Simulation summary

formula	space group	case	method	result
Cu₂HgSnTe₂S₂	C2	-	HSE06	computed band gap 0.56 eV
K₃Ac₃NpS₈	R3̄m	-	r2SCAN+rVV10	magnetic moment 0.00 μB per atom
SrZnAs₂	I4/mmm	-	r²SCAN	wavelength (dip in reflectance) 590 nm; reflectance (dip in reflectance) 18 %
Y₄CN	Imma	-	r²SCAN	resistivity rise at 300 K 0.40 % per K; resistivity at 77 K 6.4 μΩ cm; resistivity of 8nm wire along best of three axes at 300 K 76 μΩ cm; current weighted mean free path at 300 K 4.5 nm; Drude lifetime at 300 K 14 fs; electronic thermal conductivity by Wiedemann Franz at 300 K 14 W/(m K)
As₂SeS₂	P2₁/c	-	r2SCAN+rVV10	gap slope with pressure -90.2 meV/GPa; computed gap slope with log volume 1.45 eV; computed least direct gap slope with log volume 1.56 eV; hydrostatic bulk modulus 16.0 GPa
CuCo₂Sn₂	Pmma	+1.6% biaxial strain in (100), no Poisson relaxation	PBEsol	computed band gap 0.00 eV
Sr3Pd2Bi3	Cmcm	-	r²SCAN	formation energy -0.87 eV per atom
quaternary Heusler MnFeCoGa	F-43m	-	r²SCAN	interband ε2 (3 eV) 20; interband ε2 (5 eV) 7.9